formula & space group & case & theory & remark & result \\
\hline
Ag₂InGaTe₄ & I-4 & - & r²SCAN with the gap of HSE06, with independent particles & - & max. principal RI (λ = 1550 nm) 3.05 \\
bridgmanite (MgSiO₃) & Pnma & Si on the Mg site & DD-RSH-CAM & further charges may be stable & (2+/1+) thermodynamic transition level above the valence band edge 5.99 eV; (2+/1+) thermodynamic transition level below the conduction band edge 3.89 eV; (1+/0) thermodynamic transition level above the valence band edge 6.64 eV; (1+/0) thermodynamic transition level below the conduction band edge 3.23 eV; (0/2-) thermodynamic transition level above the valence band edge 8.19 eV; (0/2-) thermodynamic transition level below the conduction band edge 1.69 eV \\
Sr3Pd4Zn2 & C2/m & - & r2SCAN & - & heat of formation -0.58 eV atom⁻¹ \\
Nb₃Ru₃Pd₂ & Pmmm & - & r2SCAN & - & unscreened plasma frequency 5.12 eV; root mean square (RMS) electron velocity on the Fermi surface 4.48 ×10⁵ m/s; ρ_0 × λ 9.06 ×10⁻¹⁶ Ω m²; ħω_p,min 4.39 eV; largest principal plasma frequency 5.52 eV; resistivity–mean free path product along the best axis 8.08 ×10⁻¹⁶ Ω m² \\
RbK₃P₂O₇ & C222₁ & - & r2SCAN & - & P–O nearest-neighbor distance 1.51 Å; K–O nearest-neighbor distance 2.61 Å; Rb–O nearest-neighbor distance 2.76 Å \\
LiVSiO₄ & P4₁22 & - & r²SCAN+U & - & maximum local magnetic moment 1.49 Bohr magnetons; magnetization 0.00 T; energy advantage of parallel spin alignment over the best alternative arrangement -83 meV per magnetic atom \\
Sc₃Ni₇Al₂ & R-3m & - & r2SCAN & - & resistivity–mean free path product along the worst axis 19.7 ×10⁻¹⁶ Ω m² \\
Sn(AsO₄)F & Pnma & - & r2SCAN & - & average QTAIM atomic volume of Sn 9.6 Å3; average QTAIM atomic volume of As 7.6 Å3; average QTAIM atomic volume of O 16.4 Å3; average QTAIM atomic volume of F 14.7 Å3 \\
CaMo₂SiO₄(PO₄)₂(11-1) surface & C2/c & - & r²SCAN+rVV10 & - & E_surf 1.21 J/m^2 \\
Ca₃MgGa₃ & Cmcm & - & r2SCAN & - & unscreened plasma frequency 3.21 eV; root mean square (RMS) electron velocity on the Fermi surface 4.09 ×10⁵ m/s; ρ_0 × λ 21.2 ×10⁻¹⁶ Ω m²; ħω_p,min 2.36 eV; largest principal plasma frequency 3.82 eV; resistivity–mean free path product along the best axis 15.3 ×10⁻¹⁶ Ω m² \\
Zr₃NiRhPtAl₃ & P-6 & - & r2SCAN & - & Zr 4d PDOS at E_F (states/eV/Zr atom) 0.57; Ni 3d PDOS at E_F (states/eV/Ni atom) 0.30; Rh 4d PDOS at E_F (states/eV/Rh atom) 0.32; Pt 5d PDOS at E_F (states/eV/Pt atom) 0.23; Al 3p PDOS at E_F (states/eV/Al atom) 0.31 \\
Dy₄Rh₇Ge₆ & Im-3m & - & r2SCAN & - & single-axis rms displacement u_rms (Dy, 0 K) 0.034 Å; single-axis rms displacement u_rms (Rh, 0 K) 0.034 Å; single-axis rms displacement u_rms (Ge, 0 K) 0.038 Å \\
Pt₄SnGe & C2/c & - & r2SCAN & - & ε_2 at 3 eV excluding the intraband (Drude) term 12; ε_2 at 5 eV excluding the intraband (Drude) term 8.2 \\
Ba₂PdPt₃As₄ & P-4m2 & - & r2SCAN & - & heat of formation -0.86 eV atom⁻¹ \\
LaSnGe & Cmcm & - & r2SCAN & - & Fermi-level density of states g(E_F) in the presence of SOC 0.62 per eV per atom \\
Li₂PuCl₆ & P4₂/mnm & - & r²SCAN+U & - & electron occupation of the 6d subshell per plutonium atom 2.2; electron occupation of the 5f subshell per plutonium atom 4.8; VBM-referenced center of mass of the occupied Pu 5f partial DOS -1.65 eV; electron occupation of the 3p subshell per chlorine atom 5.4; VBM-referenced center of mass of the occupied Cl 3p partial DOS -1.48 eV \\